Calculated properties

We ran DFT (r2SCAN) on MnFe7 (Fm-3m, #225) and found that its unit-cell volume (32 atoms) is 398.8 Å³ and its volume per atom is 12.46 Å³.
When La2ZnO4 (P42/ncm, #138) is calculated with hybrid DFT (HSE06), the cell volume V is 393.7 Å³, the number of atoms in the cell is 28 and the volume per atom is 14.06 Å³.
When YCuAsI (P-3m1, #164) is calculated with DFT (r2SCAN), the unit-cell volume is 209.0 Å³ and the number of atoms in the cell is 8.
We ran DFT-PBEsol on GaAl4Sb5 (Imm2) and found that its volume of the conventional unit cell (20 atoms) is 584.0 Å³ and its volume per atom is 29.20 Å³.
We ran AM05 on AlB2N2P (I-4m2, #119) and found that its unit cell volume (Z = 2) is 111.5 Å³ and its volume per atom is 9.288 Å³.
When Hf3NbAl2C2 (P3m1, #156) is calculated with optB88-vdW, the unit cell volume (Z = 1) is 129.3 Å³.
We ran DFT (r2SCAN) on CaAuBi (P63mc, #186) and found that its cell volume is 323.5 Å³ and its number of atoms in the cell is 12.
When ordered Ti0.5Zr0.5SSe (C2/m, #12) is calculated with rev-vdW-DF2, the volume of the unit cell (12 atoms) is 266.6 Å³.
When YScAl2O6 (P21/c) is calculated with SevenNet-0+D3(BJ) (machine-learned potential), the unit-cell volume is 228.9 Å³ and the number of atoms in the cell is 20.
We ran DFT-PBEsol on NbW (R-3m, #166) and found that its unit cell volume (hexagonal axes, Z = 3) is 101.7 Å³.
When ordered Ge0.25Si0.75 (Cm, #8) is calculated with SevenNet-l3i5 (machine-learned potential), the cell volume V is 353.3 Å³, the number of atoms in the cell is 16 and the volume per atom is 22.08 Å³.
We ran DFT (r2SCAN) on Y2Co2Ga3 (C2/m, #12) and found that its conventional cell volume is 245.1 Å³ and its number of formula units Z is 2.
When Rh3Pb2Sn (P6/mmm, #191) is calculated with DFT (r2SCAN), the volume of the conventional unit cell is 122.9 Å³ and the number of formula units Z is 1.
When CsSrTeF (P4/nmm, #129) is calculated with DFT (LDA), the volume of the unit cell is 229.7 Å³ and the number of atoms in the cell is 8.
When W2CuNiAl8 (P4/mmm) is calculated with SevenNet-l3i5 (machine-learned potential), the cell volume is 212.1 Å³ and the number of atoms in the cell is 12.
When Cu2NiSnS4 (I-4, #82) is calculated with MACE-MPA-0 (machine-learned potential), the cell volume (Z = 2) is 308.4 Å³ and the volume per atom is 19.28 Å³.
When Pt3Ag2Cu (P-3m1) is calculated with hybrid DFT (HSE06), the unit cell volume (6 atoms) is 91.65 Å³ and the volume per atom is 15.28 Å³.
We ran PET-MAD-S 1.6 (machine-learned potential) on HgS (P63mc, #186) and found that its unit cell volume (Z = 4) is 209.2 Å³ and its volume per atom is 26.15 Å³.
We ran DFT (r2SCAN) on TmY7Ac8O24 (P1, #1) and found that its unit-cell volume (40 atoms) is 646.4 Å³.
When GdAgO (P4/nmm, #129) is calculated with HISS, the unit cell volume (6 atoms) is 116.5 Å³ and the volume per atom is 19.41 Å³.
We ran DFT-PBEsol on MgTiPdIn (P4mm, #99) and found that its unit cell volume is 71.40 Å³ and its number of atoms in the cell is 4.
We ran DFT-PBEsol on HfScW2V2 (Imm2) and found that its cell volume V (12 atoms) is 202.2 Å³ and its volume per atom is 16.85 Å³.
When La4Ti3O12 (R-3) is calculated with DFT-PBEsol, the unit cell volume (hexagonal axes) is 687.4 Å³, the number of formula units Z is 3 and the volume per atom is 12.06 Å³.
When Sc2HfTe2 (I4/mmm, #139) is calculated with r2SCAN+rVV10, the unit-cell volume is 261.1 Å³ and the number of atoms in the cell is 10.